## BiBr [C2/m]
PET-MAD-S 1.6+D3(BJ) (machine-learned potential) results
conventional cell volume: 567.0 Å³
number of atoms in the cell: 16
volume per atom: 35.44 Å³

## NiCu2 [P-3m1, trigonal]
LAK results
unit cell volume: 35.03 Å³
number of atoms in the cell: 3

## Ga2InSbAs2 [P3m1, trigonal]
PBEsol results
unit cell volume: 158.9 Å³
number of formula units Z: 1

## Na2PdC2 [P-3m1, trigonal]
HSE06 results
cell volume V: 91.10 Å³
number of formula units Z: 1
volume per atom: 18.22 Å³

## Mo2W7 [P-3m1]
MACE-MPA-0 (machine-learned potential) results
cell volume V: 143.5 Å³
number of formula units Z: 1
volume per atom: 15.95 Å³

## Li4ScHf2N5 [P21/c]
r2SCAN results
cell volume V: 486.7 Å³
number of atoms in the cell: 48

## CdO (cadmium monoxide) [P3m1, trigonal]
PBEsol results
unit-cell volume: 193.3 Å³
number of atoms in the cell: 12

## InGa3Sb4 [P-43m, cubic]
MACE-MPA-0 (machine-learned potential) results
unit cell volume: 250.9 Å³
number of formula units Z: 1

## Cs2K2MgIn2As4 [Pban]
r2SCAN+rVV10 results
unit cell volume (44 atoms): 1386 Å³

## KLiBr2 [Cmcm, orthorhombic]
PET-MAD-S 1.6 (machine-learned potential) results
unit-cell volume: 472.5 Å³
number of formula units Z: 4

## GeSi3O8 [Cmmm, orthorhombic]
rigid-ion Morse (force field) results
unit-cell volume: 206.7 Å³
number of formula units Z: 2
volume per atom: 8.613 Å³

## CuTaN2 (copper tantalum nitride) [P4/mmm, tetragonal]
PBEsol results
conventional cell volume (4 atoms): 39.56 Å³

## Pb3SnI8 [P2/m, monoclinic]
PET-MAD-S 1.6+D3(BJ) (machine-learned potential) results
cell volume (Z = 1): 506.5 Å³

## NiAuCu3In [P-6m2, hexagonal]
TM results
unit cell volume: 82.56 Å³
number of atoms in the cell: 6

## PdNiTe4 [P2/m, monoclinic]
vdW-DF-C09 results
unit cell volume: 141.2 Å³
number of formula units Z: 1

## MoCr2C2 [Cmcm, orthorhombic]
r2SCAN results
unit cell volume (Z = 4): 206.2 Å³
volume per atom: 10.31 Å³